With HSE06 hybrid DFT, we obtain for the H_i defect in alpha-alumina (R-3c) (remark: shallow levels aren't counted) a maximum stable defect charge q of 1 e and a minimum stable charge of -1 e.

Calculations on N on O's site next to Sr on La's site in hexagonal La2O3 (P-3m1) with HSE06 hybrid DFT (remark: N_O–Sr_La(+6) may not be converged; shallow levels aren't counted) yield a maximum stable defect charge q of 6 e.

With HSE06 hybrid DFT, we obtain for the Hf_Al defect in AlN (aluminum nitride) (remark: shallow levels aren't counted) a maximum stable defect charge q of 1 e and a minimum stable charge of -1 e.

With HSE06 hybrid DFT, we obtain for Ga on As's site next to interstitial H in zinc-blende GaAs (F-43m) (remark: shallow levels aren't counted) a maximum stable defect charge q of 1 e and a minimum stable charge of -1 e.